Al17O21N3 (P1), holes / HSE06+SOC (remark: The holes are so heavy that they may hop rather than move in bands, which the calculation assumes) / thermopower at 900 K for a doping level of 1e+18 cm⁻³: 810 μV K⁻¹ / thermopower at 900 K for a doping level of 1e+19 cm⁻³: 612 μV K⁻¹ / thermopower at 900 K for a doping level of 1e+20 cm⁻³: 414 μV K⁻¹ / thermopower at 900 K for a doping level of 1e+21 cm⁻³: 216 μV K⁻¹
CaTe3O8 (C2/c), holes / HSE06+SOC / thermopower at 900 K for a doping level of 1e+18 cm⁻³: 756 μV K⁻¹ / thermopower at 900 K for a doping level of 1e+19 cm⁻³: 557 μV K⁻¹ / thermopower at 900 K for a doping level of 1e+20 cm⁻³: 358 μV K⁻¹ / thermopower at 900 K for a doping level of 1e+21 cm⁻³: 156 μV K⁻¹
TlBSe3 (Cc), conduction-band electrons / HSE06+SOC / thermopower at 900 K for a doping level of 1e+18 cm⁻³: -603 μV K⁻¹ / thermopower at 900 K for a doping level of 1e+19 cm⁻³: -407 μV K⁻¹ / thermopower at 900 K for a doping level of 1e+20 cm⁻³: -223 μV K⁻¹ / thermopower at 900 K for a doping level of 1e+21 cm⁻³: -83 μV K⁻¹
Zn4TeSe3 (P-43m), conduction-band electrons / r2SCAN+SOC / thermopower at 900 K for a doping level of 1e+18 cm⁻³: -386 μV K⁻¹ / thermopower at 900 K for a doping level of 1e+19 cm⁻³: -200 μV K⁻¹ / thermopower at 900 K for a doping level of 1e+20 cm⁻³: -72 μV K⁻¹
AgBiSeS (P6_3mc), holes / r2SCAN+SOC (remark: The undoped crystal's own electrons and holes change the coefficient by 10 μV/K or more up to 10¹⁹ per cm³ at 600 K and up to 10²⁰ at 900 K, and the second set's often at heavier doping and lower temperature too. Those values, of which some even have their sign reversed, hang on the gap, and on giving electrons and holes the same relaxation time. r2SCAN usually makes a gap too narrow. HSE06 gives these bands a gap of 0.85 eV) / thermopower at 900 K for a doping level of 1e+18 cm⁻³: -185 μV K⁻¹ / thermopower at 900 K for a doping level of 1e+19 cm⁻³: 117 μV K⁻¹ / thermopower at 900 K for a doping level of 1e+20 cm⁻³: 410 μV K⁻¹ / thermopower at 900 K for a doping level of 1e+21 cm⁻³: 225 μV K⁻¹
Zn5TeSe4 (I-4m2), electrons / r2SCAN+SOC / thermopower at 900 K for a doping level of 1e+18 cm⁻³: -376 μV K⁻¹ / thermopower at 900 K for a doping level of 1e+19 cm⁻³: -191 μV K⁻¹ / thermopower at 900 K for a doping level of 1e+20 cm⁻³: -68 μV K⁻¹
BiSeI (bismuth selenoiodide) (Pnma), holes / r2SCAN+SOC (remark: The undoped crystal's own electrons and holes change the coefficient by 10 μV/K or more up to 10¹⁸ per cm³ at 900 K, and the second set's often at heavier doping and lower temperature too. Those values hang on the gap, and on giving electrons and holes the same relaxation time. r2SCAN usually makes a gap too narrow. HSE06 gives these bands a gap of 1.39 eV) / thermopower at 900 K for a doping level of 1e+18 cm⁻³: 371 μV K⁻¹ / thermopower at 900 K for a doping level of 1e+19 cm⁻³: 550 μV K⁻¹ / thermopower at 900 K for a doping level of 1e+20 cm⁻³: 360 μV K⁻¹ / thermopower at 900 K for a doping level of 1e+21 cm⁻³: 174 μV K⁻¹
Mg4CdS5 (I-4m2), electrons / r2SCAN+SOC / thermopower at 900 K for a doping level of 1e+18 cm⁻³: -478 μV K⁻¹ / thermopower at 900 K for a doping level of 1e+19 cm⁻³: -284 μV K⁻¹ / thermopower at 900 K for a doping level of 1e+20 cm⁻³: -112 μV K⁻¹
TiGeTe6 (C2/m), holes / r2SCAN+SOC (remark: The undoped crystal's own electrons and holes change the coefficient by 10 μV/K or more up to 10¹⁹ per cm³ at 600 K and up to 10²⁰ at 900 K, and the second set's often at heavier doping and lower temperature too. Those values, of which some even have their sign reversed, hang on the gap, and on giving electrons and holes the same relaxation time. r2SCAN usually makes a gap too narrow. HSE06 gives these bands a gap of 0.48 eV) / thermopower at 900 K for a doping level of 1e+18 cm⁻³: -6 μV K⁻¹ / thermopower at 900 K for a doping level of 1e+19 cm⁻³: 43 μV K⁻¹ / thermopower at 900 K for a doping level of 1e+20 cm⁻³: 198 μV K⁻¹ / thermopower at 900 K for a doping level of 1e+21 cm⁻³: 65 μV K⁻¹
beta-sodium hydrogen sulfate, conduction-band electrons / r2SCAN+SOC / thermopower at 900 K for a doping level of 1e+18 cm⁻³: -560 μV K⁻¹ / thermopower at 900 K for a doping level of 1e+19 cm⁻³: -362 μV K⁻¹ / thermopower at 900 K for a doping level of 1e+20 cm⁻³: -177 μV K⁻¹
K2NiF4-type Rb2MgF4, holes / HSE06+SOC (remark: The holes are so heavy that they may hop rather than move in bands, which the calculation assumes) / thermopower at 900 K for a doping level of 1e+18 cm⁻³: 963 μV K⁻¹ / thermopower at 900 K for a doping level of 1e+19 cm⁻³: 765 μV K⁻¹ / thermopower at 900 K for a doping level of 1e+20 cm⁻³: 566 μV K⁻¹ / thermopower at 900 K for a doping level of 1e+21 cm⁻³: 369 μV K⁻¹
NaCa2Si3O8(OH) (P-1), holes / r2SCAN+SOC (remark: The holes are so heavy that they may hop rather than move in bands, which the calculation assumes) / thermopower at 900 K for a doping level of 1e+18 cm⁻³: 863 μV K⁻¹ / thermopower at 900 K for a doping level of 1e+19 cm⁻³: 665 μV K⁻¹ / thermopower at 900 K for a doping level of 1e+20 cm⁻³: 467 μV K⁻¹ / thermopower at 900 K for a doping level of 1e+21 cm⁻³: 268 μV K⁻¹
Cd3O2S (Cc), holes / HSE06+SOC / thermopower at 900 K for a doping level of 1e+18 cm⁻³: 717 μV K⁻¹ / thermopower at 900 K for a doping level of 1e+19 cm⁻³: 554 μV K⁻¹ / thermopower at 900 K for a doping level of 1e+20 cm⁻³: 359 μV K⁻¹ / thermopower at 900 K for a doping level of 1e+21 cm⁻³: 183 μV K⁻¹
orthorhombic Ag2SO4 (Fddd), holes / HSE06+SOC / thermopower at 900 K for a doping level of 1e+18 cm⁻³: 803 μV K⁻¹ / thermopower at 900 K for a doping level of 1e+19 cm⁻³: 605 μV K⁻¹ / thermopower at 900 K for a doping level of 1e+20 cm⁻³: 406 μV K⁻¹ / thermopower at 900 K for a doping level of 1e+21 cm⁻³: 210 μV K⁻¹
K2B12H12 (potassium dodecahydrododecaborate) (Fm-3), conduction-band electrons / HSE06+SOC / thermopower at 900 K for a doping level of 1e+18 cm⁻³: -567 μV K⁻¹ / thermopower at 900 K for a doping level of 1e+19 cm⁻³: -370 μV K⁻¹ / thermopower at 900 K for a doping level of 1e+20 cm⁻³: -184 μV K⁻¹
AgAuTeSe3 (P21/m), holes / HSE06+SOC / thermopower at 900 K for a doping level of 1e+18 cm⁻³: 23 μV K⁻¹ / thermopower at 900 K for a doping level of 1e+19 cm⁻³: 162 μV K⁻¹ / thermopower at 900 K for a doping level of 1e+20 cm⁻³: 186 μV K⁻¹ / thermopower at 900 K for a doping level of 1e+21 cm⁻³: 76 μV K⁻¹
BiScO3 (R3c), electrons / r2SCAN+SOC / thermopower at 900 K for a doping level of 1e+18 cm⁻³: -702 μV K⁻¹ / thermopower at 900 K for a doping level of 1e+19 cm⁻³: -504 μV K⁻¹ / thermopower at 900 K for a doping level of 1e+20 cm⁻³: -308 μV K⁻¹ / thermopower at 900 K for a doping level of 1e+21 cm⁻³: -129 μV K⁻¹
Hf3O3N2 (Cm), conduction-band electrons / r2SCAN+SOC / thermopower at 900 K for a doping level of 1e+18 cm⁻³: -700 μV K⁻¹ / thermopower at 900 K for a doping level of 1e+19 cm⁻³: -502 μV K⁻¹ / thermopower at 900 K for a doping level of 1e+20 cm⁻³: -304 μV K⁻¹ / thermopower at 900 K for a doping level of 1e+21 cm⁻³: -117 μV K⁻¹
Ba3B6O11F2 (P2_1), conduction-band electrons / HSE06+SOC / thermopower at 900 K for a doping level of 1e+18 cm⁻³: -582 μV K⁻¹ / thermopower at 900 K for a doping level of 1e+19 cm⁻³: -385 μV K⁻¹ / thermopower at 900 K for a doping level of 1e+20 cm⁻³: -197 μV K⁻¹ / thermopower at 900 K for a doping level of 1e+21 cm⁻³: -59 μV K⁻¹
LiBeSb (P6_3mc), conduction-band electrons / r2SCAN+SOC (remark: The undoped crystal's own electrons and holes change the coefficient by 10 μV/K or more up to 10¹⁸ per cm³ at 900 K, and the second set's often at heavier doping and lower temperature too. Those values hang on the gap, and on giving electrons and holes the same relaxation time. r2SCAN usually makes a gap too narrow. HSE06 gives these bands a gap of 1.12 eV) / thermopower at 900 K for a doping level of 1e+18 cm⁻³: -633 μV K⁻¹ / thermopower at 900 K for a doping level of 1e+19 cm⁻³: -514 μV K⁻¹ / thermopower at 900 K for a doping level of 1e+20 cm⁻³: -321 μV K⁻¹ / thermopower at 900 K for a doping level of 1e+21 cm⁻³: -159 μV K⁻¹
Ga2TeSe4 (I4/m), conduction-band electrons / HSE06+SOC / thermopower at 900 K for a doping level of 1e+18 cm⁻³: -688 μV K⁻¹ / thermopower at 900 K for a doping level of 1e+19 cm⁻³: -490 μV K⁻¹ / thermopower at 900 K for a doping level of 1e+20 cm⁻³: -298 μV K⁻¹ / thermopower at 900 K for a doping level of 1e+21 cm⁻³: -133 μV K⁻¹
Cu3POSe3 (Cm), holes / HSE06+SOC / thermopower at 900 K for a doping level of 1e+18 cm⁻³: 600 μV K⁻¹ / thermopower at 900 K for a doping level of 1e+19 cm⁻³: 403 μV K⁻¹ / thermopower at 900 K for a doping level of 1e+20 cm⁻³: 218 μV K⁻¹ / thermopower at 900 K for a doping level of 1e+21 cm⁻³: 87 μV K⁻¹
rutile TiO2 (P42/mnm), electrons / r2SCAN+SOC / thermopower at 900 K for a doping level of 1e+18 cm⁻³: -864 μV K⁻¹ / thermopower at 900 K for a doping level of 1e+19 cm⁻³: -666 μV K⁻¹ / thermopower at 900 K for a doping level of 1e+20 cm⁻³: -468 μV K⁻¹ / thermopower at 900 K for a doping level of 1e+21 cm⁻³: -272 μV K⁻¹
AgMg2F5 (Cmcm), conduction-band electrons / HSE06+SOC / thermopower at 900 K for a doping level of 1e+18 cm⁻³: -567 μV K⁻¹ / thermopower at 900 K for a doping level of 1e+19 cm⁻³: -370 μV K⁻¹ / thermopower at 900 K for a doping level of 1e+20 cm⁻³: -183 μV K⁻¹
Ba3Si4 (P4_2/mnm), holes / r2SCAN+SOC (remark: The undoped crystal's own electrons and holes change the coefficient by 10 μV/K or more up to 10¹⁹ per cm³ at 300 K, up to 10²⁰ at 600 K and up to 10²¹ at 900 K, and the second set's often at heavier doping and lower temperature too. Those values, of which some even have their sign reversed, hang on the gap, and on giving electrons and holes the same relaxation time. r2SCAN usually makes a gap too narrow. HSE06 gives these bands a gap of 0.33 eV) / thermopower at 900 K for a doping level of 1e+18 cm⁻³: -128 μV K⁻¹ / thermopower at 900 K for a doping level of 1e+19 cm⁻³: -124 μV K⁻¹ / thermopower at 900 K for a doping level of 1e+20 cm⁻³: -80 μV K⁻¹ / thermopower at 900 K for a doping level of 1e+21 cm⁻³: 104 μV K⁻¹
In2TiO5 (Pnma), electrons / HSE06+SOC / thermopower at 900 K for a doping level of 1e+18 cm⁻³: -492 μV K⁻¹ / thermopower at 900 K for a doping level of 1e+19 cm⁻³: -297 μV K⁻¹ / thermopower at 900 K for a doping level of 1e+20 cm⁻³: -124 μV K⁻¹
BaGaSbO5 (C2/c), holes / HSE06+SOC / thermopower at 900 K for a doping level of 1e+18 cm⁻³: 812 μV K⁻¹ / thermopower at 900 K for a doping level of 1e+19 cm⁻³: 614 μV K⁻¹ / thermopower at 900 K for a doping level of 1e+20 cm⁻³: 416 μV K⁻¹ / thermopower at 900 K for a doping level of 1e+21 cm⁻³: 218 μV K⁻¹
BaSr2GaO4F (I4/mcm), holes / r2SCAN+SOC / thermopower at 900 K for a doping level of 1e+18 cm⁻³: 824 μV K⁻¹ / thermopower at 900 K for a doping level of 1e+19 cm⁻³: 625 μV K⁻¹ / thermopower at 900 K for a doping level of 1e+20 cm⁻³: 427 μV K⁻¹ / thermopower at 900 K for a doping level of 1e+21 cm⁻³: 230 μV K⁻¹
CsLiN2H4S2O6 (P-1), conduction-band electrons / r2SCAN+SOC / thermopower at 900 K for a doping level of 1e+18 cm⁻³: -555 μV K⁻¹ / thermopower at 900 K for a doping level of 1e+19 cm⁻³: -358 μV K⁻¹ / thermopower at 900 K for a doping level of 1e+20 cm⁻³: -173 μV K⁻¹
Ca4GeS5 (I4), holes / HSE06+SOC / thermopower at 900 K for a doping level of 1e+18 cm⁻³: 703 μV K⁻¹ / thermopower at 900 K for a doping level of 1e+19 cm⁻³: 504 μV K⁻¹ / thermopower at 900 K for a doping level of 1e+20 cm⁻³: 305 μV K⁻¹ / thermopower at 900 K for a doping level of 1e+21 cm⁻³: 99 μV K⁻¹
MoAl5 (P6_322), conduction-band electrons / r2SCAN+SOC (remark: The undoped crystal's own electrons and holes change the coefficient by 10 μV/K or more up to 10²¹ per cm³ at 300 K, up to 10²¹ at 600 K and up to 10²¹ at 900 K, and the second set's often at heavier doping and lower temperature too. Those values hang on the overlap, and on giving electrons and holes the same relaxation time. HSE06 gives these bands no gap) / thermopower at 900 K for a doping level of 1e+20 cm⁻³: -1 μV K⁻¹ / thermopower at 900 K for a doping level of 1e+21 cm⁻³: 0 μV K⁻¹
Sr2P2TeO9 (P-1), conduction-band electrons / HSE06+SOC / thermopower at 900 K for a doping level of 1e+18 cm⁻³: -696 μV K⁻¹ / thermopower at 900 K for a doping level of 1e+19 cm⁻³: -497 μV K⁻¹ / thermopower at 900 K for a doping level of 1e+20 cm⁻³: -298 μV K⁻¹ / thermopower at 900 K for a doping level of 1e+21 cm⁻³: -99 μV K⁻¹